Q: What does DFT-r2SCAN give for FrAsSe3 in P21?
A: The unit cell volume is 361.7 Å³, the number of atoms in the cell is 10 and the volume per atom is 36.17 Å³.

Task: estimate the SevenNet-l3i5 (machine-learned potential) result for Pb2Sn2HgTe5 in Cm.
Answer: unit cell volume (Z = 2) 680.7 Å³

Q: What does HSE06+D3 give for F$_{6}$O$_{12}$Te$_{5}$ in P-3, trigonal?
A: The unit cell volume is 276.7 Å³, the number of atoms in the cell is 23 and the volume per atom is 12.03 Å³.

Q: What does r²SCAN+D3(BJ) give for PbGe5P6 in Cm?
A: The unit cell volume (Z = 2) is 544.3 Å³.

Q: What does vdW-DF2 give for beta-germanium disulfide in P2$_{1}$/c, monoclinic?
A: The unit cell volume (Z = 16) is 1373 Å³.

Task: estimate the DFT-r2SCAN result for CdIrRhAl in F-43m.
Answer: unit cell volume (16 atoms) 239.6 Å³

Q: What does DFT-PBEsol give for Mo$_{3}$V$_{4}$ in R-3m, rhombohedral?
A: The unit cell volume (hexagonal axes, 21 atoms) is 291.5 Å³.

Q: What does DFT-r2SCAN give for Y2Co2NiSi in Cmcm?
A: The unit cell volume is 374.9 Å³ and the number of atoms in the cell is 24.